Calculations on gamma-CuTi with r2SCAN, quasi-harmonic to first order, at constant pressure, with the electrons' part, if any yield a heat capacity at constant pressure at 300 K by r2SCAN of 47.6 J/(mol K).

With r2SCAN, we obtain for BaInRh [Pnma] an energy above hull of 30 meV/atom, a cohesive energy of 3.77 eV/atom, a states at Fermi level of 0.51 per eV per atom, an unenhanced Sommerfeld coefficient of 3.63 mJ/(mol K²) and a density of 7.61 g/cm³.

Calculations on BiCuY₄ [P2₁/m] with r2SCAN yield an energy above hull of 63 meV/atom, a cohesive energy of 4.18 eV/atom, a states at Fermi level of 0.62 per eV per atom, an unenhanced Sommerfeld coefficient of 8.70 mJ/(mol K²), a density of 6.12 g/cm³ and a formation energy with spin-orbit coupling of -0.394 eV/atom.

Calculations on Cr₄CuSe₈Zn [F-43m] with r2SCAN yield a vibrational entropy (50 K) of 41 J/(mol K), a vibrational entropy (100 K) of 146 J/(mol K), a vibrational entropy (200 K) of 329 J/(mol K), a vibrational entropy (298 K) of 456 J/(mol K), a vibrational entropy (600 K) of 692 J/(mol K) and a vibrational entropy (1000 K) of 868 J/(mol K).

With r2SCAN+DMFT at 600 K with a fixed double counting, we obtain for TiNb2C2 [C2/m] (double counting: fixed, bands: r2scan, kelvin: 600) a magnetic ions' share of the states at the poorer edge of the gap by DMFT, taken as 0 if there is no gap or a wide band sets it of 0.00 % and an electronic heat capacity coefficient by DMFT of 5.30 mJ/(mol K²).

Calculations on InScSr [P4/nmm] with r2SCAN yield an energy above hull of 21 meV/atom, a cohesive energy of 3.17 eV/atom, a states at Fermi level of 0.13 per eV per atom, an unenhanced Sommerfeld coefficient of 0.93 mJ/(mol K²) and a density of 4.23 g/cm³.

Calculations on Al₂AuNb [P4/mmm] (-2% biaxial strain in the (100) plane) with PBEsol+DMFT yield an electronic heat capacity coefficient γ of 3.520 mJ/(mol K²).

Calculations on Cu₂EuGaO₇Sr₂ [Ima2] with r2SCAN yield an isochoric heat capacity (50 K) of 51 J/(mol K), an isochoric heat capacity (100 K) of 133 J/(mol K), an isochoric heat capacity (200 K) of 228 J/(mol K), an isochoric heat capacity (298 K) of 269 J/(mol K), an isochoric heat capacity (600 K) of 308 J/(mol K) and an isochoric heat capacity (1000 K) of 318 J/(mol K).